{"formula": "Mg4TeSe2S", "sg": "P-4m2", "xc": "r²SCAN", "magnetic moment [μB/formula unit]": 0.00}
{"formula": "La2Zn5In", "sg": "Amm2", "xc": "r²SCAN", "magnetic moment [μB/formula unit]": 0.00}
{"formula": "MgTi2TaN5", "sg": "Cm", "xc": "r2SCAN+rVV10", "magnetic moment [μB/formula unit]": 0.00}
{"formula": "Hf3Ir2PdAl3", "sg": "P-62m", "xc": "PBE", "magnetic moment [μB/formula unit]": 0.00}
{"formula": "NaSmF4", "sg": "P1", "xc": "r²SCAN", "remark": "4f moments left out", "magnetic moment [μB/formula unit]": 0.00}
{"formula": "HfCl2", "sg": "P63/mmc", "xc": "r2SCAN+rVV10", "magnetic moment [μB/formula unit]": 0.00}
{"formula": "CsY3Hf2Zr2N8", "sg": "R-3m", "xc": "r2SCAN+rVV10", "magnetic moment [μB/formula unit]": 0.00}
{"formula": "Ba2FeCrF9", "sg": "P21", "xc": "PBE+U", "remark": "another spin order may be lower", "magnetic moment [μB/formula unit]": 6.99}
{"formula": "Co3Ag3Sn2", "sg": "Pmm2", "xc": "PBE", "remark": "doubtful: the k-mesh, or the interpolation on it, may be too coarse; another spin order may be lower", "magnetic moment [μB/formula unit]": 4.66}
{"formula": "Li2CrO2", "sg": "P-3m1", "xc": "PBEsol+U", "remark": "not the ground state", "magnetic moment [μB/formula unit]": 2.98}
{"formula": "NiFe2", "sg": "Fm-3m", "xc": "LDA", "remark": "another spin order may be lower", "magnetic moment [μB/formula unit]": 6.22}
{"formula": "Eu3InO", "sg": "Pm-3m", "xc": "r²SCAN", "remark": "other calculations of this phase find no net moment", "magnetic moment [μB/formula unit]": 21.29}
{"formula": "La8Co3Ni2", "sg": "C2/m", "xc": "r²SCAN", "magnetic moment [μB/formula unit]": 0.00}
{"formula": "BaTi3O7", "sg": "C2/c", "xc": "r²SCAN", "magnetic moment [μB/formula unit]": 0.00}
{"formula": "ZnRe2O8", "sg": "P-3m1", "xc": "r²SCAN", "magnetic moment [μB/formula unit]": 0.00}
{"formula": "Ba8Nb7O24", "sg": "P-3m1", "xc": "r²SCAN", "magnetic moment [μB/formula unit]": 0.00}
{"formula": "Cu3O4", "sg": "C2/m", "xc": "r²SCAN", "remark": "the magnetic order is undecided", "magnetic moment [μB/formula unit]": 0.98}
{"formula": "Ga5Al4SbAs8", "sg": "Imm2", "xc": "HSE06", "magnetic moment [μB/formula unit]": 0.00}
{"formula": "ZnSiSe2", "sg": "Pnma", "xc": "r2SCAN+rVV10", "magnetic moment [μB/formula unit]": 0.00}
{"formula": "Zr6CO2", "sg": "P-31m", "xc": "r²SCAN", "magnetic moment [μB/formula unit]": 0.00}
{"formula": "Sr3In4O9", "sg": "R32", "xc": "r²SCAN", "magnetic moment [μB/formula unit]": 0.00}
{"formula": "BaW2TeO9", "sg": "P21", "xc": "r²SCAN", "magnetic moment [μB/formula unit]": 0.00}
{"formula": "NbNi7", "sg": "Fm-3m", "xc": "HSE06", "remark": "doubtful: the cells may be in different spin or electronic states, so their differences needn't come from the stated change; another spin order may be lower", "magnetic moment [μB/formula unit]": 4.91}
{"formula": "Fe5Zn3", "sg": "Cmmm", "xc": "r²SCAN", "magnetic moment [μB/formula unit]": 12.89}